Calculated properties

1. InHg2RbTe4 (I222): HSE06 hybrid DFT m_e* 0.26 m0